Pb(SCN)Cl (P$\bar{1}$) by HSE06 -> calculated least direct gap 3.75 eV